Calculated properties

- orthorhombic GeLi2Te4Tl2 (Fmm2, no. 42): a thermal average over PBEsol's bands (fitted to HSE06's, with spin-orbit coupling) electrons' conductivity mass on HSE06's bands 0.519 mₑ